When a neutral O vacancy defect (Vac<sub>O</sub>) in BaNb<sub>8</sub>O<sub>14</sub> [Pbam, #55] (site 4h at 0.23 0.68 0.5, O-rich) is calculated with r2SCAN meta-GGA, the formation energy without structural relaxation is 5.35 eV and the Δμ<sub>tot</sub> is 0.0 μ_B.
We ran r2SCAN meta-GGA on a neutral vanadium vacancy defect (Va<sub>V</sub>) in A15 V<sub>3</sub>As [Pm-3n, #223] (V-rich) and found that its formation energy without structural relaxation is 2.37 eV and its Δμ<sub>tot</sub> is 0.0 μ_B.